Simulation summary

| formula | symmetry | case | method | adsorption energy ΔE_F calculated with HSE06+D4 [eV] |
|---|---|---|---|---|
| Ba3AlO5 | I4/mcm | (101) surface | the study of adsorption in HSE06+D4 (starting from r²SCAN's structures) | -0.131 |